DFT results

r²SCAN predicts that Al5N3As2 (C2, monoclinic) has a unit cell volume of 285.8 Å³ and a number of atoms in the cell of 20.

OFR2 predicts that Al4NbTi3 (Pm, monoclinic) has a unit cell volume (8 atoms) of 128.0 Å³ and a volume per atom of 16.00 Å³.